MACE-MPA-0 (machine-learned potential) predicts that Cu₂ScLuO₂S₂ in P4mm, tetragonal has a conventional cell volume of 111.4 Å³ and a number of atoms in the cell of 8.
hybrid DFT (HSE06) predicts that K₂RbCsBr₄ in P2/m, monoclinic has a volume of the unit cell of 331.4 Å³ and a number of atoms in the cell of 8.
DFT (r2SCAN) gives RuCuAg₂Co₂ in C2/m, monoclinic a unit cell volume (24 atoms) of 335.7 Å³ and a volume per atom of 13.99 Å³.
DFT (r2SCAN) predicts that GaPd₈ in I4/mmm, tetragonal has a cell volume of 265.9 Å³ and a number of atoms in the cell of 18.